Calculated properties

hexagonal TmAuGe (P63mc, #186) was studied in DFT-r2SCAN, where its shear modulus equals 51.3 GPa, its Young's modulus equals 133 GPa, its Poisson ratio equals 0.29, its density equals 12.1 g/cm³, its hydrostatic bulk modulus equals 104 GPa and its universal anisotropy index equals 0.28.
monoclinic FeGa2VO6 (C2/c, #15) was studied in r2SCAN+U, where its shear modulus equals 68.8 GPa, its Young's modulus equals 182 GPa, its Poisson ratio equals 0.32, its density equals 5.18 g/cm³, its hydrostatic bulk modulus equals 170 GPa and its universal anisotropy index equals 0.31.
orthorhombic elemental iodine (Immm, #71) was studied in r2SCAN+rVV10, where its shear modulus equals 12.0 GPa, its Young's modulus equals 30.2 GPa, its Poisson ratio equals 0.26, its density equals 5.24 g/cm³, its hydrostatic bulk modulus equals 12.7 GPa and its universal anisotropy index equals 7.6. As measured, I (Cmce) has a bulk modulus of 7.7 GPa (298 K). As measured, I (orthorhombic, Cmce) has a density of 4.94 g/cm³ (293 K).
trigonal Sr3Ca2Mg4 (P-3m1, #164) was studied in DFT-r2SCAN, where its shear modulus equals 9.4 GPa, its Young's modulus equals 24.4 GPa, its Poisson ratio equals 0.30, its density equals 2.23 g/cm³, its hydrostatic bulk modulus equals 20.5 GPa and its universal anisotropy index equals 3.3.
monoclinic iron orthotantalate (P2/c, #13) was studied in r2SCAN+U, where its shear modulus equals 89.3 GPa, its Young's modulus equals 235 GPa, its Poisson ratio equals 0.31, its density equals 7.61 g/cm³, its hydrostatic bulk modulus equals 209 GPa and its universal anisotropy index equals 0.22.
monoclinic Mn2ScTaO6 (P21/c, #14) was studied in r2SCAN+U, where its shear modulus equals 88.5 GPa, its Young's modulus equals 228 GPa, its Poisson ratio equals 0.29, its density equals 6.35 g/cm³, its hydrostatic bulk modulus equals 180 GPa and its universal anisotropy index equals 0.09.
Within DFT-r2SCAN, tetragonal AgSn4 (P4/nbm, #125) is found to have a shear modulus of 11.0 GPa, a Young's modulus of 30.8 GPa, a Poisson ratio of 0.40, a density of 7.47 g/cm³, a hydrostatic bulk modulus of 48.9 GPa and a universal anisotropy index of 0.42.
Within DFT-r2SCAN, trigonal YGeAsO6 (P312, #149) is found to have a shear modulus of 92 GPa and a Young's modulus of 236 GPa.